DFT results

When AgC4Zr6 (space group No. 63) is calculated with DFT (r2SCAN), the minimum Zr–C interatomic distance is 2.26 angstrom and the minimum Zr–Ag interatomic distance is 2.75 angstrom.
We ran DFT (r2SCAN) on Zr6CoGe2 (space group P-62m) and found that its minimum Zr–Co interatomic distance is 2.58 angstrom and its minimum Zr–Ge interatomic distance is 2.90 angstrom.
We ran DFT (r2SCAN) on In2La3Mg (space group No. 123) and found that its minimum La–In interatomic distance is 3.39 angstrom and its minimum La–Mg interatomic distance is 3.46 angstrom.
When ordered NbSI0.5Br0.5 (space group No. 44) is calculated with r2SCAN+rVV10, the minimum Nb–S interatomic distance is 2.38 angstrom, the minimum Nb–Br interatomic distance is 2.82 angstrom and the minimum Nb–I interatomic distance is 2.98 angstrom.
When Ga2Ni13 (space group No. 2) is calculated with DFT (r2SCAN), the Ni–Ni nearest-neighbor distance is 2.43 angstrom and the minimum Ni–Ga interatomic distance is 2.44 angstrom.
We ran DFT (r2SCAN) on Ba2Co4Si5 (space group No. 63) and found that its minimum Co–Si interatomic distance is 2.25 angstrom and its minimum Ba–Si interatomic distance is 3.19 angstrom.
When Cu2F2Na2O7P2 (space group No. 15) is calculated with DFT (r2SCAN), the minimum P–O interatomic distance is 1.49 angstrom, the minimum Cu–F interatomic distance is 1.88 angstrom and the minimum Na–F interatomic distance is 2.25 angstrom.
We ran DFT (r2SCAN) on MoNb3V (space group No. 12) and found that its minimum Nb–Mo interatomic distance is 2.70 angstrom and its V–V nearest-neighbor distance is 2.71 angstrom.
We ran DFT (r2SCAN) on MoNb2Ti (space group No. 71) and found that its minimum Nb–Mo interatomic distance is 2.70 angstrom and its minimum Ti–Mo interatomic distance is 2.81 angstrom.
When glaserite-type LuO8Rb3V2 is calculated with DFT (r2SCAN), the minimum V–O interatomic distance is 1.65 angstrom, the minimum Lu–O interatomic distance is 2.21 angstrom and the minimum Rb–O interatomic distance is 2.73 angstrom.
We ran r2SCAN+U on Cl6NpSn (space group No. 148) and found that its minimum Np–Cl interatomic distance is 2.62 angstrom and its minimum Sn–Cl interatomic distance is 2.84 angstrom.
We ran r2SCAN+U on KMn5O18Se6 (space group No. 15) and found that its minimum Se–O interatomic distance is 1.68 angstrom, its minimum Mn–O interatomic distance is 1.96 angstrom and its minimum K–O interatomic distance is 2.85 angstrom.